Simulation summary

1. Bi2Mg2Ba [#164]: DFT (r2SCAN) cell volume 171.6 Å³, number of formula units Z 1
2. Nb3TaAl4O16 [#6]: DFT (r2SCAN) cell volume 282.0 Å³, number of formula units Z 1
3. Al4CaNa [#216]: DFT (PBEsol) cell volume (Z = 4) 495.4 Å³
4. InAgLaSr [#216]: PET-OMAD-S (machine-learned potential) cell volume 466.2 Å³, number of atoms in the cell 16